Computed values

## CaZrRuO6 in P-31c, 99Ru Mössbauer spectrum
r2SCAN results
Ru IS vs. Ru metal: 0.27 mm/s
quadrupole coupling eQV_zz at the Ru site: 0.27 mm/s
principal EFG component Vzz at the Ru site: 3.52 ×10²¹ V/m²
EFG asymmetry parameter η at the Ru site: 0.00

## AuSn4InSb4 in P2, at 1.5 GPa
r2SCAN results
remark: doubtful: this method may have relaxed the cell to another structure than the given one
N(E) within ~0.2 eV of EF: 0.433 states/eV per atom